According to r2SCAN+U and HSE06, CrO8RuSr4 (Cmmm, No. 65) has a highest longitudinal-optic (LO) polar mode frequency of 763 cm⁻¹.
At the r2SCAN and r2SCAN+rVV10 level, Ag2BaS2Se2Si (C2, No. 5) shows a highest longitudinal-optic (LO) polar mode frequency of 531 cm⁻¹.
At the r2SCAN level, O2S2SnSr2 (C2/m, No. 12) shows a highest longitudinal-optic (LO) polar mode frequency of 672 cm⁻¹.
According to r2SCAN, alpha-cristobalite SiO2 (P41212) has a highest longitudinal-optic (LO) polar mode frequency of 1246 cm⁻¹.
At the PBEsol+U level, O6Sr2WY (P21/c, No. 14) shows a highest longitudinal-optic (LO) polar mode frequency of 711 cm⁻¹.
According to r2SCAN, GeLaO6Sb (P312, No. 149) has a highest longitudinal-optic (LO) polar mode frequency of 721 cm⁻¹.
At the r2SCAN+U and HSE06 level, SrCaNiWO6 (Pc) shows a highest longitudinal-optic (LO) polar mode frequency of 837 cm⁻¹.
According to r2SCAN, TaO2 (I41/a) has a highest longitudinal-optic (LO) polar mode frequency of 755 cm⁻¹.
According to r2SCAN and r2SCAN+rVV10, Li2Pt(OH)6 (P-3) has a highest longitudinal-optic (LO) polar mode frequency of 3632 cm⁻¹.
According to r2SCAN and r2SCAN+rVV10, ZnIn2S4 (R3m) has a highest longitudinal-optic (LO) polar mode frequency of 385 cm⁻¹.
At the r2SCAN+U and HSE06 level, O5PW (Pna21, No. 33) shows a highest longitudinal-optic (LO) polar mode frequency of 1256 cm⁻¹.
At the r2SCAN level, SrGaAsO (P63mc) shows a highest longitudinal-optic (LO) polar mode frequency of 644 cm⁻¹.
According to r2SCAN, stillwellite-type BBaO5P has a highest longitudinal-optic (LO) polar mode frequency of 1249 cm⁻¹.
At the r2SCAN+U and HSE06 level, Ag2F6NiSr (P21/c, No. 14) shows a highest longitudinal-optic (LO) polar mode frequency of 467 cm⁻¹.
At the r2SCAN level, Ag3BiS3 (R3c, No. 161) shows a highest longitudinal-optic (LO) polar mode frequency of 307 cm⁻¹.
At the r2SCAN and HSE06 level, BiGd3O7 (P-1, No. 2) shows a highest longitudinal-optic (LO) polar mode frequency of 648 cm⁻¹.
At the r2SCAN level, hexagonal chlorapatite Ca5ClO12P3 shows a highest longitudinal-optic (LO) polar mode frequency of 1129 cm⁻¹.
According to r2SCAN, CaOSeZn (P63mc, No. 186) has a highest longitudinal-optic (LO) polar mode frequency of 605 cm⁻¹.
According to r2SCAN and r2SCAN+rVV10, Ba2Cu2Se5Th (C2/m, No. 12) has a highest longitudinal-optic (LO) polar mode frequency of 219 cm⁻¹.
At the r2SCAN and HSE06 level, CaNbO7Si2 (C2, No. 5) shows a highest longitudinal-optic (LO) polar mode frequency of 1101 cm⁻¹.
At the r2SCAN level, NaAgF4 (I4/mcm) shows a highest longitudinal-optic (LO) polar mode frequency of 621 cm⁻¹.
According to r2SCAN and r2SCAN+rVV10, In2Se6Zn3 (R3, No. 146) has a highest longitudinal-optic (LO) polar mode frequency of 251 cm⁻¹.
According to r2SCAN+U and HSE06, Ni11O13Zn2 (Immm, No. 71) has a highest longitudinal-optic (LO) polar mode frequency of 589 cm⁻¹.
At the r2SCAN and r2SCAN+rVV10 level, BiCa2MgSb (Cmc21, No. 36) shows a highest longitudinal-optic (LO) polar mode frequency of 273 cm⁻¹.